Computed values

[PBEsol] Mg2SeS [P4/mmm]: volume of the unit cell = 77.82 Å³, number of atoms in the cell = 4, volume per atom = 19.45 Å³